Calculated properties

| Formula | Space group | Functional | Remark | Result |
|---|---|---|---|---|
| VSeTe | #164 | HSE06+D3(BJ) | another spin order may be lower | magnetic moment per formula unit 1.05 μB |
| NaCoAs | #129 | r2SCAN+rVV10 | the magnetic order is undecided | magnetic moment 0.00 μB per formula unit |
| CuMo2O7 | P-1 | DFT-r2SCAN | - | net magnetic moment 0.00 μB/formula unit |
| K₂SbBr₆ | #14 | r2SCAN+rVV10 | - | total spin moment 0.00 μB per formula unit |